DFT results

Task: estimate the PBEsol result for the Fe-Mn compound FeMn (P4/mmm) (remark: doubtful: a missing or small moment may come from starting with too little spin, or none).
Answer: unit cell volume 20.16 Å³, number of atoms in the cell 2 and volume per atom 10.08 Å³

Task: estimate the LDA result for RbPbSbCl<sub>6</sub> (P312) (remark: doubtful: it relaxed to a cell whose proportions differ from the given one's by over 8%).
Answer: cell volume (Z = 1) 285.8 Å³